r²SCAN with HSE06 band edges run on NiSi2 on Si(001), with segregated Se (remark: this method failed its lab check) finished: n-SBH = -0.05 eV, p-SBH = 1.17 eV
MACE-MPA-0 (machine-learned potential) run on cubic Ga2Fe6N (space group Fm-3m) finished: atomic volume = 11 Å³/atom
r²SCAN+rVV10 run on EuAt2 (space group P-3m1) finished: calculated band gap E_g = 1.0 eV
r²SCAN+rVV10 with HSE06 band edges run on tetragonal ordered AlSb0.5As0.5 (space group P-4m2), native As interstitial finished: acceptor level (0/-) above E_v = 0.74 eV, acceptor level (0/-) below E_c = 0.59 eV
DFT (r2SCAN) run on tetragonal In4ScCa3 (space group P4/mmm) finished: bulk modulus K = 44 GPa
r²SCAN with HSE06 band edges run on Ag2CdZn3Ga2S8 (space group P1), Nd on Cd's site, in the growth that favours it most finished: defect formation enthalpy with the Fermi energy at midgap = 1.24 eV
hybrid DFT (HSE06) run on monoclinic MgBi2S4 (space group C2/m) finished: calculated E_g^dir = 2.46 eV, calculated E_g (with SOC) = 1.80 eV, calculated min. direct gap (incl. SOC) = 1.91 eV
hybrid DFT (HSE06) run on monoclinic Ba4O3F2 (space group C2/m) finished: calculated band gap E_g = 4.2 eV
PBE0 run on alpha-Al2O3 (space group R-3c), C on Al's site next to interstitial H (remark: the host may rearrange around C_Al–H_i(-3); the host may rearrange around C_Al(-2)) finished: association energy for (C_Al–H_i)^{3-} from C_Al^{2-} + H_i^{-} (positive if bound) = 3.42 eV
rVV10 run on hexagonal ordered Hf0.5Zr0.5SeTe (space group P-6m2) finished: C44 = 4.09 GPa, isotropic Poisson ratio (VRH) = 0.345
hybrid DFT (HSE06) run on KNaBa2Br6 (space group R3) finished: frequency of the lowest Γ-point optical mode (negative values denote imaginary frequencies) = 42.30 cm⁻¹
r²SCAN+rVV10 with HSE06 band edges run on MgCl2 on SnSe (remark: this method failed a lab check: barrier for holes) finished: valence band discontinuity ΔE_v (positive if higher in SnSe) = 4.55 eV
r²SCAN+rVV10 run on monoclinic BiYBr6 (space group C2) finished: electron effective mass m_e* at 2° to [101] = 1.2 m_0, m_e* along b = 3.2 m_0, electron effective mass m_e* at 5° to [10−1] = 5.0 m_0
hybrid DFT (HSE06) run on monoclinic In5S7(1 1 0) slab (space group C2/m), 7.2-Å-thick slab (remark: doubtful: it includes the strain energy of another functional's geometry) finished: E_surf = 0.3 J/m²
r²SCAN with HSE06 band edges run on cubic SnSr6O8 (space group Fm-3m), vacant O site, reduced coordinates (0.21, 0, 0), position 24e (remark: further charges may be stable) finished: double donor level (2+/+) above E_v = 2.48 eV, double donor level (2+/+) below E_c = 1.49 eV, donor level (+/0) above E_v = 2.86 eV, donor level (+/0) below E_c = 1.11 eV
r²SCAN+U run on Cs5NiO4 (space group Pbca) (remark: the magnetic order is undecided) finished: net spin moment = 0.0 μB/atom
DFT (r2SCAN) run on monoclinic BiAlB2O6 (space group C2) finished: net spin moment = 0.0 μB/atom
DFT (r2SCAN) run on Mn4AuAlC2 (space group P-6m2) finished: atomic volume = 12 Å³/atom
r²SCAN+DMFT at 600 K with a fixed double counting run on tetragonal Nb11FeO12 (space group I4/mmm), double counting: fixed, bands: r2scan, kelvin: 600 finished: magnetic-ion share of the DMFT DOS at the gap edge where that share is smaller (0 if gapless or if a wide band sets the gap) = 0.00 %
r²SCAN + SOC run on tetragonal CuKO (space group I4/mmm), n-type carriers finished: maximum PF/τ at 300 K = 10 ×10¹⁰ W/(m K² s), maximum PF/τ at 600 K = 23 ×10¹⁰ W/(m K² s), maximum PF/τ at 900 K = 33 ×10¹⁰ W/(m K² s)
HISS run on tetragonal In4SbSe3 (space group I4/mmm) finished: average DOS within approximately ±0.4 eV of the Fermi level = 0.287 states/eV per atom
DFT (r2SCAN) run on tetragonal GaCr2V3 (space group P4/mmm) finished: electric field gradient V_zz at Cr = 1.42 ×10²¹ V/m², asymmetry parameter of the electric field gradient at Cr = 0.00, magnitude of the Cr quadrupole coupling constant = 5.14 MHz, position of the highest-frequency peak in the chromium NQR spectrum = 2.57 MHz, electric field gradient V_zz at Ga = -4.35 ×10²¹ V/m², asymmetry parameter of the electric field gradient at Ga = 0.00
DFT (r2SCAN) run on tetragonal HfY2N3 (space group I4/mmm) finished: unscreened Drude plasma frequency ħω_p = 5.38 eV, smallest principal Drude plasma energy ħω_p = 5.19 eV, first (lowest) plasmon energy = 2.02 eV, extent of the optically clear region above the plasmon energy = 0.62 eV, quasi-static Q_LSPR (−ε_1/ε_2) at 633 nm = 0.78, fraction of incident sunlight absorbed by an opaque specimen = 43 %
DFT (r2SCAN) run on orthorhombic AgRb2BrF3 (space group Amm2) finished: average volume of rubidium atoms by Bader partitioning = 26.7 Å³, average volume of silver atoms by Bader partitioning = 20.4 Å³, average volume of bromine atoms by Bader partitioning = 40.2 Å³, average volume of fluorine atoms by Bader partitioning = 16.2 Å³
DFT (r2SCAN) run on K2SbF6 (space group P42/mnm) finished: energy above hull (E_hull) = 113 meV atom⁻¹, cohesion energy = 3.76 eV/atom, mass density = 2.94 g/cm^3, ΔE_f with SOC = -2.698 eV/atom
hybrid DFT (HSE06) run on tetragonal Cd2AgBO4 (space group I-42m) finished: formation energy from the elements = -1.3 eV/atom
DFT (r2SCAN) run on tetragonal Li4SBr2 (space group P4122) finished: energy separation ΔE to the next valence band = 0.09 eV
r²SCAN+rVV10 shifted to the HSE06 gap run on C7H8Cl2O4 (space group C2) finished: refractive index in the long-wavelength limit = 1.62, ε_∞ = 2.63, index of refraction n for 589 nm light = 1.64, long-wavelength Δn = 0.207, Δn at 589 nm = 0.221, ν_d = 51
DD-r²SCANH with spin-orbit coupling run on Ti12GeW2O32 (space group C2) finished: calculated band gap E_g = 4.1 eV
Boltzmann equation in r²SCAN+rVV10 run on Sc2GeTe4 (space group C2/m) finished: ratio of coherence conductivity κ_c to total lattice thermal conductivity κ_L at 300 K (BTE with the r2SCAN functional) = 14.44 %, ratio of maximum to minimum directional lattice thermal conductivity at 300 K from the Boltzmann transport equation with the r2SCAN functional = 1.30, lowest directional κ_L at 300 K (r2SCAN, phonon BTE) = 1.05 W/mK, average phonon broadening relative to mode frequency at 300 K from the BTE with the r2SCAN functional = 4.21 %, average κ_lat (r2SCAN+vdW, 300 K) = 1.17 W/mK
r²SCAN shifted to the HSE06 gap run on rhombohedral RhLaBa3O6 (space group R-3c) finished: ordinary refractive index at 589 nm = 2.14, refractive index along the c axis at 589 nm = 2.24
r²SCAN with HSE06 band edges run on chalcopyrite Ga0.5Al0.5P, P on the Al site finished: double donor level (2+/+) above E_v = 1.10 eV, double donor level (2+/+) below E_c = 1.18 eV, donor level (+/0) above E_v = 1.51 eV, donor level (+/0) below E_c = 0.77 eV, acceptor level (0/-) above E_v = 2.05 eV, acceptor level (0/-) below E_c = 0.23 eV